1. tetragonal BaPd2As (barium palladium arsenide) (#141): r2SCAN+rVV10 interband ε_2 at 3 eV 7.5, interband ε_2 at 5 eV 5.7
2. half-Heusler PdScSb: r2SCAN bulk modulus 109 GPa
3. Zr5Al2B3 (R-3m), on the lattice of Zr5Al2C3: HSE06 theoretical bandgap 0.0 eV
4. triclinic Rb2PbHgI6 (rubidium lead mercury iodide) (#1): r2SCAN+rVV10 electric field gradient V_zz at Pb 23.4 ×10²¹ V/m², η of the EFG at Pb 0.57
5. Y6Bi2Sb3Te (C2/m): r2SCAN+rVV10 interband ε_2 at 0.5 eV 0.85, interband ε_2 at 0.75 eV 0.81, interband ε_2 at 1 eV 3.0, interband ε_2 at 1.25 eV 7.5, interband ε_2 at 1.5 eV 8.6, interband ε_2 at 2 eV 11
6. tetragonal Sc3Ru2Ir intermetallic (#123): r2SCAN plasma frequency 6.46 eV, RMS Fermi velocity 7.05 ×10⁵ m/s, ρ_0 × λ 8.88 ×10⁻¹⁶ Ω m², minimum unscreened plasma frequency 6.46 eV, maximum plasma frequency 6.47 eV, ρ × λ (best axis) 8.67 ×10⁻¹⁶ Ω m²
7. tetragonal TaNTe (#129): r2SCAN formation enthalpy -0.7 eV per atom
8. BaAlV2O8 (P-3m1): r2SCAN average net Bader charge per Ba atom 1.68 e, average net Bader charge per Al atom 2.61 e, average net Bader charge per V atom 2.27 e, average net Bader charge per O atom -1.11 e
9. orthorhombic LaAuO3 (lanthanum gold oxide) (#40): HSE06 theoretical bandgap 3.5 eV
10. orthorhombic LaMgNiZn2 intermetallic (#44): r2SCAN plasma frequency 5.17 eV, RMS Fermi velocity 5.69 ×10⁵ m/s, ρ_0 × λ 10.8 ×10⁻¹⁶ Ω m², minimum unscreened plasma frequency 4.74 eV, maximum plasma frequency 5.43 eV, ρ × λ (best axis) 9.71 ×10⁻¹⁶ Ω m²
11. tetragonal CdBeGe2P4 (#82): HSE06 with spin–orbit coupling 900 K thermoelectric power (TEP) without doping -47 μV K⁻¹
12. orthorhombic TiMoP2 (titanium molybdenum phosphide) (#44): r2SCAN magnitude of C_Q(Mo) 2.53 MHz, highest pure quadrupole resonance frequency of molybdenum 0.681 MHz
13. β-Ga2O3 (C2/m), Y on Ga's site, site 4i at 0.34 0 0.19, in the growth that favours it most: r2SCAN with HSE06 band edges defect formation energy at the valence band maximum (q = 0) 1.39 eV
14. cubic Fr2NaMoCl6 (francium sodium molybdenum chloride) (#225): r2SCAN+U+rVV10 shifted to the HSE06 gap lowest photon energy with direct absorption coefficient α_dir ≥ 10 μm⁻¹ 5.08 eV, direct absorption coefficient at 589 nm 0.00 per μm, ideal solar cell efficiency η (thickness L = 0.5 μm, direct absorption) 0.0 %
15. triclinic BaFeSn intermetallic (#2): r2SCAN formation enthalpy -0.5 eV per atom
16. orthorhombic BaIrRhB2 (barium iridium rhodium boride) (#22): BEEF-vdW electronic density of states near the Fermi level (within about 0.4 eV) 0.275 states/eV per atom